Within r2SCAN, Ca2MnPd4Ge3 (P-4m2) is found to have a bulk modulus of 98 GPa.
Ce2Rh2Ga (C2/c) was studied in r2SCAN, where its mean Bader basin volume (Ce) equals 20.9 Å³, its mean Bader basin volume (Rh) equals 21.9 Å³ and its mean Bader basin volume (Ga) equals 19.1 Å³.
BaY2S4 (Pnma) (at 600 K) was studied in r2SCAN+rVV10, where its median free path (heat carriers) equals 20 nm, its median speed (heat carriers) equals 2.5 km/s and its median lifetime (heat carriers) equals 7.1 ps.
ordered In0.75Al0.25As0.5Sb0.5 (P3m1) (-2% uniaxial deformation along [0001]) was studied in GAM, where its volume equals 32 Å³ per atom.
Within HSE06, Hf2Nb3Te4 (Cm) (+1.2% [001]/[010] shear strain) is found to have a density of states within about 0.2 eV of the Fermi level of 0.315 states/eV per atom.
Within PBEsol, ordered Ba0.5Ca0.5S (P6_3/mmc) is found to have a calculated smallest direct gap of 2.521 eV.
2H-SnS2 (P-3m1) was studied in r2SCAN+D3(BJ), where its volume equals 23 Å³ per atom.
FrRb2PtO4 (Immm) was studied in r2SCAN, where its hole mass (along b) equals 9.9 m_e and its hole mass (along a) equals 42 m_e.
Within r2SCAN, CsHgPd2F8 (P-1) is found to have a nearest neighbours (Pd–F) of 1.91 Å, a nearest neighbours (Hg–F) of 2.26 Å and a nearest neighbours (Cs–F) of 2.92 Å.
CaLaAu2 (Fm-3m) was studied in r2SCAN, where its states at the Fermi level equals 0.70 per eV per atom.
LaSc2Pd4Al (R-3m) was studied in r2SCAN, where its quadrupole coupling size (Sc) equals 21.7 MHz, its highest NQR line (Sc) equals 4.64 MHz, its field gradient Vzz (Al) equals 0.11 ×10²¹ V/m², its field gradient's asymmetry (Al) equals 0.00, its quadrupole coupling size (Al) equals 0.389 MHz and its highest NQR line (Al) equals 0.117 MHz.
Within HSE06, Fr2MgTe2 (Ibam) is found to have a calculated band gap of 2.7 eV.
MgPtF6 (R-3) was studied in r2SCAN, where its formation energy equals -2.4 eV per atom.
α-CuAlCl4 was studied in r2SCAN, where its highest phonon frequency equals 511 cm-1, its mean phonon frequency equals 195 cm-1, its Debye temperature of the mean phonon frequency equals 374 K, its widest phonon gap equals 120 cm-1, its zero point energy equals 36.3 meV/atom and its isochoric specific heat at 298 K equals 0.581 J/(g K).
GeP2Se6 (R3) (at T = 300 K) was studied in r2SCAN+rVV10, where its lattice thermal conductivity within one 100 nm grain (a) equals 2.3 W/(m K), its lattice thermal conductivity within one 100 nm grain (b) equals 2.3 W/(m K) and its lattice thermal conductivity within one 100 nm grain (c) equals 0.58 W/(m K).
Within PBEsol, Ba2Al3NiGe4 (C222) (remark: doubtful: the cell and its end members may not have kept one structure) is found to have an energy of mixing from BaAl2Ge2 and BaNi2Ge2 in the I4/mmm structure of 22.14 meV/atom.